Within r2SCAN, pectolite (NaCa$_2$Si$_3$O$_8$(OH)) is found to have a 11 component of the elastic stiffness tensor in Voigt notation of 176 GPa, a 12 component of the elastic stiffness tensor in Voigt notation of 40.3 GPa, a 13 component of the elastic stiffness tensor in Voigt notation of 40.2 GPa, a 22 component of the elastic stiffness tensor in Voigt notation of 235 GPa, a 23 component of the elastic stiffness tensor in Voigt notation of 59.8 GPa and a 33 component of the elastic stiffness tensor in Voigt notation of 156 GPa. amorphous Al$_{0.73}$Hf$_{0.27}$O$_{1.25}$N$_{0.26}$ was studied in r2SCAN+rVV10 (remark: a learned potential made the glass; this method failed its lab check; its conductivities tend to be low), where its thermal conductivity at 100 K from Allen-Feldman theory equals 0.386 W/(m K), its thermal conductivity at 150 K from Allen-Feldman theory equals 0.605 W/(m K), its thermal conductivity at 200 K from Allen-Feldman theory equals 0.780 W/(m K), its thermal conductivity at 250 K from Allen-Feldman theory equals 0.913 W/(m K), its thermal conductivity at 400 K from Allen-Feldman theory equals 1.14 W/(m K) and its thermal conductivity at 500 K from Allen-Feldman theory equals 1.22 W/(m K). Within r2SCAN, CaZnBiSb (space group I4/mmm) is found to have a density of states within about 0.2 eV of the Fermi energy of 0.119 states/eV per atom. Mn$_3$C$_2$ (space group R$\bar{3}$c) was studied in r2SCAN, where its plasma frequency equals 3.32 eV, its root-mean-square Fermi velocity equals 4.06 ×10⁵ m/s, its figure of merit ρ$_{0λ}$ equals 20.0 ×10⁻¹⁶ Ω m², its min. plasma freq. equals 2.88 eV, its ω$_p$,max equals 4.05 eV and its ρλ product along the best axis equals 14.2 ×10⁻¹⁶ Ω m². ZrTi3Au4 (space group P4mm) was studied in r2SCAN, where its spectral reflectance R(λ) at 450 nm equals 50 %, its spectral reflectance R(λ) at 550 nm equals 57 %, its spectral reflectance R(λ) at 633 nm equals 57 % and its spectral reflectance R(λ) at 650 nm equals 57 %. Within r2SCAN, La$_3$Cu$_2$Zn$_2$Si$_4$ (space group Immm) is found to have a lightness (L*) of 76, a redness (a*) of -1, a CIELAB b* of 0.00 and a CIELAB chroma C* of 1. ZrMo$_7$ (space group P4/mmm) was studied in r2SCAN with the coupling to phonons, where its linear specific heat coefficient at the r2SCAN level equals 14.78 mJ/(mol K²). The (101) surface plane of tetragonal Rh$_2$CoSb (terminated by half a layer of Sb over Rh) was studied in r2SCAN, where its magnetic moment within the atomic spheres of the uppermost Co atoms equals 2.23 μ_B. Within PBEsol, Rb$_2$Ga$_2$PbSn (space group P4mm) is found to have a formation energy from the elements of -0.2 eV atom⁻¹. PbCo$_2$(HPO$_3$)$_3$ (space group Cm) was studied in r2SCAN+U, where its number of 6s electrons per lead atom in filled states equals 1.9, its centroid of the occupied Pb 6s PDOS (E$_{VBM}$ = 0) equals -5.33 eV, its number of 6p electrons per lead atom in filled states equals 0.8, its centroid of the occupied Pb 6p PDOS (E$_{VBM}$ = 0) equals -3.79 eV, its number of 3d electrons per cobalt atom in filled states equals 7.2 and its centroid of the occupied Co 3d PDOS (E$_{VBM}$ = 0) equals -2.37 eV. Within r2SCAN, Sc$_5$Zr (space group Amm2) is found to have an avg. Bader charge (Zr) of -2.26 e. Within r2SCAN, a self-trapped electron in Ho2Si4CN6 (space group P21/c) is found to have a self-trapping energy E$_{ST}$ of 0.11 eV, an energy level below the conduction band minimum of 0.81 eV and a lattice distortion energy of 0.70 eV. Experimentally, CaGa2As2 (trigonal) has a density of 4.793 g/cm³ (200 K, calculated from X-ray cell). Within r2SCAN, CaGa2As2 (space group P63/mmc) is found to have an energy above the convex hull of 0.0 meV atom⁻¹, a cohesive energy of 3.48 eV atom⁻¹ and a crystal density of 4.78 g/cc. HfTi$_4$Nb (space group P2$_1$/m) was studied in r2SCAN, where its average atomic basin volume of hafnium from Bader analysis equals 24.5 Å³, its average atomic basin volume of titanium from Bader analysis equals 15.9 Å³ and its average atomic basin volume of niobium from Bader analysis equals 23.2 Å³. Within r2SCAN+SOC, Sc$_3$CoRu$_2$Sn$_3$ (space group P$\bar{6}$2m) is found to have a m$_L$(Co) with spins along the c direction of 0.043 μ_B, a m$_L$(Ru) with spins along the c direction of 0.002 μ_B, a μ$_{orb}$ of Co (spins ∥ a) of 0.064 μ_B and a μ$_{orb}$ of Ru (spins ∥ a) of 0.001 μ_B. Within r2SCAN+rVV10, Rb2AgInCl6 (space group R-3, no. 148) is found to have an electric field gradient (EFG) V$_{zz}$ at rubidium nuclei of 1.02 ×10²¹ V/m², a η of the EFG at Rb of 0.00, a Rb quadrupolar coupling constant C$_Q$ (absolute value) of 3.30 MHz, a maximum rubidium nuclear quadrupole resonance (NQR) frequency of 1.65 MHz, an electric field gradient (EFG) V$_{zz}$ at silver nuclei of 0.75 ×10²¹ V/m² and a η of the EFG at Ag of 0.00. Within r2SCAN, Li$_2$La$_2$O$_2$TeSe (space group P4mm) is found to have an energy above the convex hull of 6 meV atom⁻¹, a cohesive energy of 5.28 eV atom⁻¹, a crystal density of 5.41 g/cc and a spin-orbit-corrected formation energy per atom of -2.594 eV atom⁻¹. sudburyite (PdSb) (space group P63/mmc) was studied in r2SCAN, where its B$_0$ equals 115 GPa. Within HSE06+SOC, electrons in La3SnO6 (space group Cmc21) is found to have a largest ratio of power factor to scattering time at 600 K of 0.17 ×10¹⁰ W/(m K² s) and a largest ratio of power factor to scattering time at 900 K of 0.0081 ×10¹⁰ W/(m K² s). Ra2MgReO6 (space group Fm-3m) was studied in HSE06, where its calculated energy band gap equals 1.2 eV. F on N's site next to S on N's site in wurtzite GaN (space group P63mc) was studied in r2SCAN, where its minimum computed energy of the pair at 4.5 Å relative to the pair at its shortest separation (total charge +3) equals -0.24 eV. Sr$_2$Pd$_6$SiP (space group R$\bar{3}$m) was studied in r2SCAN, where its ρλ figure of merit along the worst transport axis equals 34.1 ×10⁻¹⁶ Ω m². Rb$_2$CuCl$_4$·2H$_2$O (space group P4$_2$/mnm) was studied in HSE06, where its magnitude of the largest Cu magnetic moment within atomic spheres equals 0.74 μ_B. Within MACE-MPA-0+D3(BJ) (machine-learned potential), Na substituting for Ca in CaCuF5 (space group C2/c) (1 in 4) (remark: not the ground state) is found to have a ΔE$_{sub}$ of 5.9 eV. CoAu$_7$ (space group I4/mmm) was studied in PBEsol, where its B$_0$ equals 171 GPa. Within r2SCAN+U, YMnF$_5$ (space group C2/c) is found to have a mean-field ordering temperature of 23 K, a T$_{CW}$ of -23 K, a bandwidth of spin-wave excitations of 2.3 meV and a largest spin-wave velocity of 1.4 km/s. Li3YI6 (space group C2) was studied in r2SCAN+rVV10, where its m$_e$* (DOS) equals 2.7 m_0, its conduction-band effective DOS at 300 K equals 1.1e+20 per cm³, its spacing of the two lowest CBs equals 0.07 eV, its hole eff. mass equals 1.5 m_0, its m*$_{DOS}$,h equals 3.6 m_0 and its effective density of states for holes at T = 300 K equals 1.7e+20 per cm³. CdZn$_4$Se$_4$S (space group Imm2) was studied in r2SCAN, where its crystal density equals 5.17 g/cc, its signed distance to the hull of all other phases (positive above) equals 13 meV atom⁻¹ and its cohesive energy equals 2.85 eV atom⁻¹. Within r2SCAN+rVV10 and r2SCAN, Ga2Te5 (space group Cc) is found to have an electron Fröhlich coupling constant of 0.782, an e⁻ polaron binding energy of 10 meV, an electron-polaron mass m$_{pol}$ of 0.38 m_0, a hole Fröhlich coupling constant of 1.04, a hole polaron stabilization energy of 14 meV and a polaron mass for holes of 0.51 m_0. WTe$_2$ (001) on Bi$_2$Se$_3$ (0001) was studied in r2SCAN+rVV10, where its shortest distance across the interface equals 3.68 angstrom and its potential step due to the interface dipole equals -0.279 eV. potassium hypochromate (K$_3$CrO$_4$) (space group Fmm2) was studied in r2SCAN+U, where its 44 component of the elastic stiffness tensor in Voigt notation equals 12.8 GPa, its 55 component of the elastic stiffness tensor in Voigt notation equals 14.3 GPa and its 66 component of the elastic stiffness tensor in Voigt notation equals 33.5 GPa. Within anisotropic Eliashberg theory in r2SCAN, Zr$_4$BN$_3$ (space group Pm$\bar{3}$m) is found to have a superconducting transition temperature from anisotropic Eliashberg theory in r2SCAN, including any correction for spin-orbit coupling of 6.0 K.